crystal & space group & functional & remark & net moment [μB/formula unit] \\
\hline
Y2ZnRuO6 & P21 & r2SCAN meta-GGA & - & 0.00 \\
In₃Ti₄ & P6₃/m & r2SCAN meta-GGA & - & 0.00 \\
KMn2F6 & Imma & r2SCAN meta-GGA & another spin order may be lower & 9.0 \\
Cu₃SiO₄ & P4/n & r2SCANh & - & 0.00 \\
Cd₂AgPd & P4/mmm & r2SCAN meta-GGA & - & 0.00 \\
Ge₂SbO₆ & P3̄1m & r2SCAN+rVV10 & - & 0.00 \\
vanadyl molybdate & P4/n & DFT (PBEsol) & in its own antiferromagnetic order & 0.00 \\
ReNdGe & P4/nmm & r2SCAN meta-GGA & another spin order may be lower & 3.31 \\
HfP₂S₆ & Fdd2 & r2SCAN+rVV10 & - & 0.00 \\
Au₄Hg₂S₃ & Ibam & r2SCAN+rVV10 & - & 0.00 \\
C₁₂H₃₀Cl₂N₂NiO₆ & P1̄ & r2SCAN+rVV10 & - & 2.00 \\
YbSb2O4Cl & P21/c & r2SCAN meta-GGA & - & 0.00 \\
anatase HfO2 & I41/amd & r2SCANh & - & 0.00 \\
H₄S₃Br₂ & C2 & rev-vdW-DF2 & - & 0.00 \\
Os₂WNb₅ & R3̄m & r2SCAN meta-GGA & - & 0.00 \\
CdCa₂S₃ & Immm & r2SCAN+rVV10 & - & 0.00 \\
Cs2SnI2Cl4 & I4/mmm & HSEsol & - & 0.00 \\
RbFeCl4 & I-42m & r2SCAN+U & - & 5.00 \\
RuFe₂Cr & I4/mmm & DFT (PBEsol) & doubtful; another spin order may be lower & 1.25 \\
FeNiLi2 & P4mm & optPBE-vdW & another spin order may be lower & 2.84 \\
AuPtY₂ & Fm3̄m & DFT (PBEsol) & - & 0.00 \\
Rb₃SbTe₄ & I4̄3m & r2SCAN+rVV10 & - & 0.00 \\
X2-Y2SiO5 & C2/c & r2SCAN meta-GGA & - & 0.00 \\
Pb₅Te₂ & R3̄m & r2SCAN meta-GGA & - & 0.00 \\
Heusler VMn2Al & Fm-3m & DFT-LDA & - & 1.83 \\
Sn₂HfGa₄GeO₁₄ & P1 & HSE06 hybrid DFT & - & 0.00 \\
RhSr₂H₅ & Pmn2₁ & r2SCAN+rVV10 & - & 0.00 \\
Ag₂Os₅Hf₆ & I4/mmm & r2SCAN meta-GGA & - & 0.00 \\
ScCuCaS₃ & P2₁/m & HSEsol & - & 0.00 \\
ZnIrCrTi & F4̄3m & WC & another spin order may be lower & 2.93 \\
BaYCuO3 & P63/mmc & r2SCAN meta-GGA & - & 0.00 \\
FeTiB & P6̄2m & DFT (PBE) & - & 0.00 \\